r²SCAN+U predicts that MoO12P3Ti [R3c] has a 2p orbital population per O atom (occupied states) of 5.0 and an occupied O 2p band centre relative to the VBM of -3.95 eV.

r2SCAN gives Al7Ce2Cu2La [R-3m] a 5d orbital population per La atom (occupied states) of 2.3, an occupied La 5d band center relative to the Fermi level of -2.27 eV, a 4f orbital population per La atom (occupied states) of 0.2, an occupied La 4f band center relative to the Fermi level of -1.77 eV, a 5d orbital population per Ce atom (occupied states) of 2.5 and an occupied Ce 5d band center relative to the Fermi level of -1.95 eV.

r2SCAN predicts that Mg5Ni [C2/m] has a 3d orbital population per Ni atom (occupied states) of 9.2 and an occupied Ni 3d band center relative to the Fermi level of -1.60 eV.

r2SCAN gives Au3Ga4InSr2 [P-4m2] a 5d orbital population per Au atom (occupied states) of 9.6, an occupied Au 5d band center relative to the Fermi level of -5.07 eV, a 5s orbital population per In atom (occupied states) of 1.1, an occupied In 5s band center relative to the Fermi level of -6.06 eV, a 5p orbital population per In atom (occupied states) of 2.3 and an occupied In 5p band center relative to the Fermi level of -3.54 eV.

r²SCAN+U+rVV10 gives Cl5In2KMn [Cmc21] a 3p orbital population per K atom (occupied states) of 6.0, an occupied K 3p band centre relative to the VBM of -12.80 eV, a 3d orbital population per Mn atom (occupied states) of 5.2, an occupied Mn 3d band centre relative to the VBM of -3.68 eV, a 5s orbital population per In atom (occupied states) of 1.9 and an occupied In 5s band centre relative to the VBM of -2.16 eV.

r²SCAN+rVV10 gives Ce2Rb2S6Sc [C2/m] a 3p orbital population per S atom (occupied states) of 4.8 and an occupied S 3p band center relative to the Fermi level of -2.50 eV.

r2SCAN predicts that La4Rh7Ga6 [Im-3m] has a 4s orbital population per Ga atom (occupied states) of 1.2, an occupied Ga 4s band center relative to the Fermi level of -6.38 eV, a 4p orbital population per Ga atom (occupied states) of 2.0 and an occupied Ga 4p band center relative to the Fermi level of -2.51 eV.

r2SCAN predicts that Li8Nb2O9 [P-1] has a 4d orbital population per Nb atom (occupied states) of 2.6, an occupied Nb 4d band centre relative to the VBM of -3.38 eV, a 2p orbital population per O atom (occupied states) of 5.1 and an occupied O 2p band centre relative to the VBM of -1.79 eV.